Computed values

AuS in Fm-3m | vdW-DF3-opt2 | volume of the unit cell: 143.2 Å³ | number of atoms in the cell: 8
ZrSi2O6 in P-31m, No. 162 | OFR2 | cell volume: 85.12 Å³ | number of atoms in the cell: 9